Computed values

| compound | symmetry | theory | E_f [eV atom⁻¹] |
|---|---|---|---|
| KCuFe(PO4)2 | P2_1/c, monoclinic | r2SCAN+U | -2.18 |